## Mn3VZr2 in R-3m, No. 166
r²SCAN results
bare Drude plasma energy: 2.52 eV
minimum Drude plasma frequency over polarization directions: 2.21 eV
ħω of the lowest plasmon: 17.75 eV
solar absorptance of an opaque sample: 44 %
visible light transmittance of a 10 nm film: 20 %
hyperbolic window width: 0.00 eV